| Crystal | Space group | Method | Result |
|---|---|---|---|
| CaMn3O13P3 | P21/m, No. 11 | r²SCAN+U | average phonon frequency of the Ca atoms 186 cm^-1; average phonon frequency of the Mn atoms 267 cm^-1; average phonon frequency of the P atoms 639 cm^-1; average phonon frequency of the O atoms 503 cm^-1 |
| FeCuSr2O3S | P4/nmm, No. 129 | r²SCAN | average phonon frequency of the Sr atoms 138 cm^-1; average phonon frequency of the Cu atoms 93 cm^-1; average phonon frequency of the Fe atoms 263 cm^-1; average phonon frequency of the O atoms 370 cm^-1; average phonon frequency of the S atoms 226 cm^-1 |
| SnMgBa | Pnma, No. 62 | r²SCAN | phonon band centre 118 cm^-1; Debye temperature from the first moment of the phonon density of states 226 K; maximum phonon gap width Δω_max 46 cm^-1; phonon zero-point energy E_ZP 21.9 meV per atom; c_V(298 K) 0.258 J/g·K |
| Ti2GdO5 | Pbam, No. 55 | r²SCAN+U | average phonon frequency of the Gd atoms 120 cm^-1; average phonon frequency of the Ti atoms 324 cm^-1; average phonon frequency of the O atoms 420 cm^-1 |